Calculated properties

According to r²SCAN+rVV10, a-Te60S32As8 (remark: a learned potential made the glass) has a harmonic cV at 500 K of 0.264 J/g·K and a harmonic cV at 600 K of 0.265 J/g·K.
According to r2SCAN, AgCuCdSnSe2S2 (space group C2) (1 + 1 superlattice) has an optical absorption threshold at 10 per micron of 1.347 eV, a reflectance at 589 nm of 20.70 %, an optical constant n at 589 nm of 2.365, an imaginary part of the refractive index at 589 nm of 0.779, an optical constant n at 193 nm of 2.130 and an imaginary part of the refractive index at 193 nm of 1.813.
At the r²SCAN+rVV10 level, CaY2ScBi4 (space group P2/m) (remark: metallic, and in good metals electrons carry most of the heat) shows a bulk-to-shear modulus ratio of 2.20, a longitudinal elastic wave velocity (vl) of 3.41 km s⁻¹, a shear wave velocity of 1.81 km s⁻¹, a mean sound speed of 2.03 km s⁻¹, a θD of 193 K and a minimum phonon thermal conductivity of 0.40 W/(m K).
At the r²SCAN+rVV10 level, the interface between lithium (110) and orthorhombic perovskite-type lanthanum scandate (001) (remark: this method failed a lab check: a work of adhesion's change between two substrates) shows an ideal work of separation (W_sep) of 1.13 J/m^2, a work of adhesion (capped at twice the metal surface energy) of 1.10 J/m^2 and an equilibrium contact angle of 0 degrees.
According to r²SCAN with HSE06 band edges, Ca on Ba's site in BaCa(CO3)2 (space group P321) (remark: further charges may be stable) has a charge-state transition level (0/+) referenced to the VBM of 1.11 eV and a charge-state transition level (0/+) under the CBM of 4.99 eV.
At the r²SCAN+rVV10 with HSE06 band edges level, the interface between tungsten (110) and indium oxide (0001) (corundum type) shows a φBn of -1.15 eV.
According to PBEsol, Ca3PN3 (space group P4/mmm) (on the lattice of Ca3BN3) (remark: without LO-TO splitting) has an ω_max(Γ) of 1073 1/cm.
According to r2SCAN, Ca2PdZn7 (space group P-4m2) has a nearest-neighbour Zn–Zn distance of 2.47 Å, a nearest-neighbour Pd–Zn distance of 2.53 Å and a nearest-neighbour Ca–Zn distance of 3.17 Å.
According to r²SCAN+rVV10 shifted to the HSE06 gap, SrPb2US6 (space group R3) has a theoretical excess of the optical onset over the energy gap of 0.11 eV, a direct absorption onset at α = 10 μm⁻¹ of 2.58 eV, an α_dir(589 nm) of 0.00 per μm and a maximum theoretical PV efficiency for a 0.5-micrometer-thick absorber (direct absorption only) of 16.8 %.
According to r²SCAN with spin–orbit coupling, C9H18Cl2N6OS (space group P-1) has a hole-band spin splitting of 0.00 meV, a spin-splitting parameter α of the valence band of 0.00 eV Å, a spin-splitting energy ΔE (CB) of 0.00 meV and a CB spin-splitting coefficient α of 0.00 eV Å.
At the r2SCAN level, Pd2PtAg6 (space group C2/m) shows a bulk resistivity times mean free path along the axis where the product is largest of 19.1 ×10⁻¹⁶ Ω m².
At the MACE-MPA-0 (machine-learned potential) level, Ga2PAs (space group Pmc21) shows an atomic volume of 22 A^3/atom.
At the r2SCAN level, La8Co4Ag (space group C2/m) shows a magnetization M of 0.0 μ_B/atom.
According to HSE06, Zr2Ir (space group I4/mmm) has an atomic volume of 19 A^3/atom.
According to r²SCAN with spin–orbit coupling, Na6MgBr6Cl2 (space group Fm-3m) has a hole-band spin splitting of 0.00 meV, a spin-splitting parameter α of the valence band of 0.00 eV Å, a spin-splitting energy ΔE (CB) of 0.00 meV and a CB spin-splitting coefficient α of 0.00 eV Å.
According to r2SCAN, NiIrPt2 (space group R3m) (remark: metallic, and in good metals electrons carry most of the heat) has a bulk-to-shear modulus ratio of 2.48, a longitudinal elastic wave velocity (vl) of 4.64 km s⁻¹, a shear wave velocity of 2.38 km s⁻¹, a mean sound speed of 2.66 km s⁻¹, a θD of 329 K and a minimum phonon thermal conductivity of 0.90 W/(m K).
According to r²SCAN with spin–orbit coupling, Ti2Co4Al3 (space group P-3m1) has a μ₀M_spin of 0.41 T.
According to r²SCAN+rVV10, Na3Tm2ScTe6 (space group C2/m) (remark: 4f levels left out) has an energy above the ground-state hull of 3 meV per atom, a ρ_calc of 5.68 g/cm3 and an E_form (SOC) of -1.483 eV/atom.
According to r²SCAN+rVV10, the (212) surface of C3F4 (space group Pbcn) has a surface formation energy of 0.2 J/m^2.
At the r²SCAN+rVV10 with HSE06 band edges level, Pnma NiGe(001) on P63mc GaN(11-20) (remark: this method failed a lab check: a barrier's change between two metals on one substrate) shows a φBn of 1.22 eV and a φBp of 1.97 eV.
According to r²SCAN shifted to the HSE06 gap, Ac2CuUS6 (space group C2/m) has a static refractive index n(0) of 2.86, a high-frequency dielectric constant of 8.16, an optical constant n at 589 nm of 2.47, a long-wavelength birefringence of 0.218, a Δn at 589 nm of 1.423 and a direct absorption onset at α = 1 μm⁻¹ of 1.84 eV.
At the r2SCAN level, Sc2GaGe2 (space group P4/mbm) shows a reflectance at 450 nm of 56 %, a reflectance at 550 nm of 56 %, a reflectance at 633 nm of 54 % and a reflectance at 650 nm of 54 %.
At the r2SCAN level, Sc4N2S3 (space group C2/m) (at 300 K) shows a median MFP of heat-carrying phonons of 37 nm, a median vg of heat-carrying phonons of 3.7 km s⁻¹ and a thermal-conductivity-weighted median phonon lifetime of 8.8 ps.
At the rVV10 level, Zr2TiSe6 (space group C2/m) (remark: without LO-TO splitting) shows an ω_max(Γ) of 250 1/cm.
At the r²SCAN+rVV10 level, Ca2AsP (space group P-6m2) shows an electron band mass of 0.38 m₀.
According to r²SCAN+U, CaFeO(AsO4) (space group P212121) has an energy above the ground-state hull of 49 meV per atom and a ρ_calc of 4.15 g/cm3.
At the r2SCAN level, La3Ta2N6 (space group I4/mmm) shows a phonon contribution to the Helmholtz free energy (T = 50 K) of 56 meV per atom, a phonon contribution to the Helmholtz free energy (T = 100 K) of 53 meV per atom, a phonon contribution to the Helmholtz free energy (T = 200 K) of 40 meV per atom, a phonon contribution to the Helmholtz free energy (T = 298 K) of 19 meV per atom, a phonon contribution to the Helmholtz free energy (T = 600 K) of -85 meV per atom and a phonon contribution to the Helmholtz free energy (T = 1000 K) of -279 meV per atom.
At the r²SCAN+rVV10 level, Sr6PtBi2 (space group P-62m) shows a total spin mag. moment incl. SO coupling of 0.83 μB per formula unit.
According to r²SCAN with HSE06 band edges, a tantalum antisite on the bismuth site (TaBi) in Bi4Ta2O11 (space group P-1) (site 2i at 0.25 0.87 0.02) (remark: further charges may be stable) has a number of singly occupied orbitals in the +2 charge state of 0.00, a number of singly occupied orbitals in the +1 charge state of 1 and a number of singly occupied orbitals in the 0 charge state of 0.00.
At the r²SCAN+U and HSE06 level, farringtonite-type MgCo2(PO4)2 shows a high-frequency dielectric constant of 2.69, an ionic permittivity of 3.22, a refr. index of 1.64, a linear birefringence of 0.051, a reflectance R (hν < Eg) of 0.059 and an electronic part of the polarisability (αel) of 13.8 Å³ per formula unit.
According to LDA, AlB2-type NbB2 (space group P6/mmm) has a lowest Γ-point phonon frequency excluding acoustic modes (imaginary reported as negative) of 443.0 1/cm.
According to r²SCAN+rVV10, P-31m ditantalum nitride (10-10)/I4/mcm pentamolybdenum trisilicide (101) has a separation work of 4.91 J/m^2, a shortest interatomic distance across the interface of 2.09 Å and a Φ(Ta2N) − Φ(Mo5Si3) of -0.04 eV.